Calculated properties

| Crystal | Space group | measured | Method | Remark | Result |
|---|---|---|---|---|---|
| CrMn5N2 (chromium manganese nitride) | Cmmm, no. 65 | - | r2SCAN | - | volumetric mass density 6.17 g/cc; cohesive energy E_c 4.01 eV/atom; N(E_F) 0.409 per eV per atom |
| KNaZnSiSe4 | P4/nbm, no. 125 | - | r2SCAN+rVV10 | - | volumetric mass density 4.14 g/cc; signed distance to the hull of all other phases (positive above) 29 meV atom⁻¹; cohesive energy E_c 3.40 eV/atom |
| LiYMgWN4 | Pc, no. 7 | - | PBEsol | - | volumetric mass density 5.60 g/cc; signed distance to the hull of all other phases (positive above) 62 meV atom⁻¹ |
| Al8Si3C9 | R-3, no. 148 | - | r2SCAN | - | volumetric mass density 3.11 g/cc; signed distance to the hull of all other phases (positive above) 259 meV atom⁻¹; cohesive energy E_c 5.55 eV/atom |
| CuCdBe2AlTe5 | P1, no. 1 | - | r2SCAN+rVV10 | - | volumetric mass density 5.41 g/cc; signed distance to the hull of all other phases (positive above) 24 meV atom⁻¹; cohesive energy E_c 3.37 eV/atom |
| LaPTe | Pnma, no. 62 | - | r2SCAN+rVV10 | - | volumetric mass density 6.03 g/cc |
| ε-indium monoselenide | - | InSe (phase not stated): density = 5.55 g/cm³ | r2SCAN+rVV10 | - | volumetric mass density 5.47 g/cc; signed distance to the hull of all other phases (positive above) -42 meV atom⁻¹; cohesive energy E_c 3.33 eV/atom |
| nickel-zirconium-hafnium glass (61 at.% Ni, 21 at.% Zr and 18 at.% Hf) | - | - | r2SCAN | a learned potential made the glass | gravimetric density 9.749 g/cc; energy of formation from the elements -0.358 eV/atom |